Task: estimate the r2SCAN+rVV10 result for Zn4K3RbCl12 (R32, No. 155).
Answer: electrons per atom (filled shells, Cl 3p) 5.7 and band centre from the valence band top (filled shells, Cl 3p) -0.92 eV